DFT results

[r2SCAN+rVV10] AlS in P63/mmc: largest principal value of the lattice thermal conductivity tensor at room temperature from r²SCAN with van der Waals interactions = 57.9 W m-1 K-1